Simulation summary

Within r²SCAN+U, Mn<sub>3</sub>Ti<sub>3</sub>Sb<sub>2</sub>O<sub>16</sub> (P1) is found to have an elastic stiffness constant C<sub>45</sub> of -1.9 GPa, an elastic stiffness constant C<sub>46</sub> of 3.6 GPa and an elastic stiffness constant C<sub>56</sub> of 0.4 GPa.

Within DFT (r2SCAN), HfZr<sub>5</sub>P<sub>6</sub> (C2/m) is found to have an elastic stiffness constant C<sub>44</sub> of 120 GPa, an elastic stiffness constant C<sub>55</sub> of 119 GPa, an elastic stiffness constant C<sub>66</sub> of 87.5 GPa, an elastic stiffness constant C<sub>15</sub> of -46.0 GPa, an elastic stiffness constant C<sub>25</sub> of 45.9 GPa and an elastic stiffness constant C<sub>35</sub> of -0.2 GPa.

K<sub>2</sub>SbCl<sub>3</sub>F<sub>2</sub> (P2<sub>1</sub>2<sub>1</sub>2<sub>1</sub>) was studied in DFT (r2SCAN), where its elastic stiffness constant C<sub>44</sub> equals 11.4 GPa, its elastic stiffness constant C<sub>55</sub> equals 10.0 GPa and its elastic stiffness constant C<sub>66</sub> equals 7.8 GPa.

Within DFT (r2SCAN), Nb2Ni3Ga (P63/mmc) is found to have an elastic stiffness constant C<sub>11</sub> of 329 GPa, an elastic stiffness constant C<sub>12</sub> of 118 GPa, an elastic stiffness constant C<sub>13</sub> of 144 GPa, an elastic stiffness constant C<sub>33</sub> of 345 GPa and an elastic stiffness constant C<sub>44</sub> of 84.6 GPa.

Within r²SCAN+rVV10, C9H8Br2O3 (P21) is found to have an elastic stiffness constant C<sub>44</sub> of 6.9 GPa, an elastic stiffness constant C<sub>55</sub> of 6.3 GPa, an elastic stiffness constant C<sub>66</sub> of 11.0 GPa, an elastic stiffness constant C<sub>15</sub> of -1.8 GPa, an elastic stiffness constant C<sub>25</sub> of -0.2 GPa and an elastic stiffness constant C<sub>35</sub> of 4.3 GPa.

YNiBC (P4/nmm) was studied in DFT (r2SCAN), where its elastic stiffness constant C<sub>11</sub> equals 298 GPa, its elastic stiffness constant C<sub>12</sub> equals 103 GPa, its elastic stiffness constant C<sub>13</sub> equals 109 GPa, its elastic stiffness constant C<sub>33</sub> equals 287 GPa, its elastic stiffness constant C<sub>44</sub> equals 78.6 GPa and its elastic stiffness constant C<sub>66</sub> equals 136 GPa.

Within DFT (r2SCAN), YNi<sub>2</sub>Pt<sub>3</sub> (P6/mmm) is found to have an elastic stiffness constant C<sub>11</sub> of 313 GPa, an elastic stiffness constant C<sub>12</sub> of 147 GPa, an elastic stiffness constant C<sub>13</sub> of 129 GPa, an elastic stiffness constant C<sub>33</sub> of 332 GPa and an elastic stiffness constant C<sub>44</sub> of 76.2 GPa.

triclinic boric acid was studied in r²SCAN+rVV10, where its elastic stiffness constant C<sub>44</sub> equals 17.9 GPa, its elastic stiffness constant C<sub>55</sub> equals 5.9 GPa, its elastic stiffness constant C<sub>66</sub> equals 8.4 GPa, its elastic stiffness constant C<sub>14</sub> equals 1.8 GPa, its elastic stiffness constant C<sub>15</sub> equals 1.0 GPa and its elastic stiffness constant C<sub>16</sub> equals 0.5 GPa.

Within r²SCAN+rVV10, manganese phosphorus triselenide (MnPSe<sub>3</sub>) (R-3) is found to have an elastic stiffness constant C<sub>15</sub> of 3.2 GPa.

LiTlTiF6 (P312) was studied in DFT (r2SCAN), where its elastic stiffness constant C<sub>11</sub> equals 53.2 GPa, its elastic stiffness constant C<sub>12</sub> equals 24.0 GPa, its elastic stiffness constant C<sub>13</sub> equals 21.3 GPa, its elastic stiffness constant C<sub>33</sub> equals 44.1 GPa, its elastic stiffness constant C<sub>44</sub> equals 13.1 GPa and its elastic stiffness constant C<sub>15</sub> equals 6.2 GPa.

Within DFT (r2SCAN), strontium hydride bromide (SrHBr) (P4/nmm) is found to have an elastic stiffness constant C<sub>11</sub> of 72.3 GPa, an elastic stiffness constant C<sub>12</sub> of 22.0 GPa, an elastic stiffness constant C<sub>13</sub> of 27.0 GPa, an elastic stiffness constant C<sub>33</sub> of 40.0 GPa, an elastic stiffness constant C<sub>44</sub> of 26.8 GPa and an elastic stiffness constant C<sub>66</sub> of 29.3 GPa.

Ti<sub>6</sub>FeRu (I4/mmm) was studied in DFT (r2SCAN), where its elastic stiffness constant C<sub>11</sub> equals 216 GPa, its elastic stiffness constant C<sub>12</sub> equals 125 GPa, its elastic stiffness constant C<sub>13</sub> equals 90.6 GPa, its elastic stiffness constant C<sub>33</sub> equals 210 GPa, its elastic stiffness constant C<sub>44</sub> equals 69.1 GPa and its elastic stiffness constant C<sub>66</sub> equals 94.7 GPa.

NbNi<sub>2</sub>B<sub>2</sub> (Cmc2<sub>1</sub>) was studied in DFT (r2SCAN), where its elastic stiffness constant C<sub>11</sub> equals 409 GPa, its elastic stiffness constant C<sub>12</sub> equals 206 GPa, its elastic stiffness constant C<sub>13</sub> equals 219 GPa, its elastic stiffness constant C<sub>22</sub> equals 455 GPa, its elastic stiffness constant C<sub>23</sub> equals 175 GPa and its elastic stiffness constant C<sub>33</sub> equals 455 GPa.

Within DFT (r2SCAN), CaSiB (P-6m2) is found to have an elastic stiffness constant C<sub>11</sub> of 267 GPa, an elastic stiffness constant C<sub>12</sub> of 54.0 GPa, an elastic stiffness constant C<sub>13</sub> of 31.2 GPa, an elastic stiffness constant C<sub>33</sub> of 158 GPa and an elastic stiffness constant C<sub>44</sub> of 73.1 GPa.

KLaGeS<sub>4</sub> (P2<sub>1</sub>) was studied in r²SCAN+rVV10, where its elastic stiffness constant C<sub>11</sub> equals 62.6 GPa, its elastic stiffness constant C<sub>12</sub> equals 13.3 GPa, its elastic stiffness constant C<sub>13</sub> equals 14.6 GPa, its elastic stiffness constant C<sub>22</sub> equals 52.2 GPa, its elastic stiffness constant C<sub>23</sub> equals 9.6 GPa and its elastic stiffness constant C<sub>33</sub> equals 39.5 GPa.

Within DFT (r2SCAN), DyNiGa<sub>2</sub> (Cmcm) is found to have an elastic stiffness constant C<sub>44</sub> of 59.1 GPa, an elastic stiffness constant C<sub>55</sub> of 101 GPa and an elastic stiffness constant C<sub>66</sub> of 45.8 GPa.